crystal & symmetry & system & theory & remark & result \\
\hline
Ta2O5 & Cm, No. 8 & F_O center, Wyckoff position 4b at (0.43, 0.27, 0.38) & r2SCAN with HSE06 band edges & further charges may be stable & unpaired electrons (charge +1) 0.00; unpaired electrons (charge 0) 1 \\
orthorhombic ZnGeN2 & Pna21, No. 33 & N_Zn center & r2SCAN with HSE06 band edges & - & unpaired electrons (charge +3) 0.00; unpaired electrons (charge +2) 1; unpaired electrons (charge +1) 0.00; unpaired electrons (charge 0) 1; unpaired electrons (charge -1) 0.00; unpaired electrons (charge -2) 1 \\
Ba2CaWO6 & I4/m, No. 87 & Li_Ca center & r2SCAN with HSE06 band edges & - & unpaired electrons (charge +1) 0.00; unpaired electrons (charge 0) 1; unpaired electrons (charge -1) 0.00 \\
scheelite-type SrCrO4 & - & V_Cr center & r2SCAN with HSE06 band edges & - & unpaired electrons (charge +3) 1; unpaired electrons (charge +2) 0.00; unpaired electrons (charge +1) 1; unpaired electrons (charge 0) 0.00; unpaired electrons (charge -1) 1; unpaired electrons (charge -2) 0.00 \\
orthorhombic ZnSiN2 & Pna21, No. 33 & N_Zn center & r2SCAN with HSE06 band edges & - & unpaired electrons (charge +2) 1; unpaired electrons (charge +1) 0.00; unpaired electrons (charge 0) 1; unpaired electrons (charge -1) 2; unpaired electrons (charge -2) 1; unpaired electrons (charge -3) 0.00 \\
MgBe2S3 & Cc, No. 9 & Mg_Be center, Wyckoff site 4a, x = 0.5, y = 0.24, z = 0.99 & r2SCAN with HSE06 band edges & - & unpaired electrons (charge +1) 1; unpaired electrons (charge 0) 0.00 \\
SrAgP & P63/mmc, No. 194 & Fe_Ag center & r2SCAN with HSE06 band edges & - & unpaired electrons (charge +1) 4; unpaired electrons (charge 0) 3 \\
AgCu2NbSe4 & P-42m, No. 111 & W_Nb center & r2SCAN+rVV10 with HSE06 band edges & - & unpaired electrons (charge +1) 0.00; unpaired electrons (charge 0) 1; unpaired electrons (charge -1) 2 \\
La3Ga5SnO14 & P321, No. 150 & Cr_Sn center & r2SCAN with HSE06 band edges & By its imaginary polar vibration the perfect crystal would distort at 0 K, and these numbers are for the undistorted form & unpaired electrons (charge +2) 0.00; unpaired electrons (charge +1) 1; unpaired electrons (charge 0) 2; unpaired electrons (charge -1) 3 \\
KNa2BO3 & Pmmn & Be on B's site & r2SCAN with HSE06 band edges & further charges may be stable & unpaired electrons (charge 0) 1; unpaired electrons (charge -1) 0.00 \\
Sr2Zn2As3 & C2/m, No. 12 & Sn_As center, Wyckoff 4i, at 0.43 0 0.38 in direct coordinates & r2SCAN with HSE06 band edges & - & unpaired electrons (charge +1) 0.00; unpaired electrons (charge 0) 1; unpaired electrons (charge -1) 0.00 \\
BeGeN2 & I-42d & Li on Be's site & r2SCAN with HSE06 band edges & further charges may be stable & unpaired electrons (charge 0) 1; unpaired electrons (charge -1) 0.00 \\
Mg3HgS4 & Pmn21, No. 31 & Co_Mg center, Wyckoff site 2a, x = 0, y = 0.17, z = 0 & r2SCAN with HSE06 band edges & - & unpaired electrons (charge +2) 5; unpaired electrons (charge +1) 4; unpaired electrons (charge 0) 3; unpaired electrons (charge -1) 2 \\
SrTeSe2 & Pm, No. 6 & As_Se center, direct coordinates -0.01 0.25 0.65, Wyckoff symbol 2c & r2SCAN+rVV10 with HSE06 band edges & - & unpaired electrons (charge 0) 1; unpaired electrons (charge -1) 0.00 \\
Y(SeO3)F & P21/m, No. 11 & F_i center & r2SCAN with HSE06 band edges & - & unpaired electrons (charge +1) 0.00; unpaired electrons (charge 0) 1; unpaired electrons (charge -1) 0.00 \\
AgBi3O2(PO4)2 & P1, No. 1 & Bi_Ag center & r2SCAN with HSE06 band edges & further charges may be stable & unpaired electrons (charge +2) 0.00; unpaired electrons (charge +1) 1 \\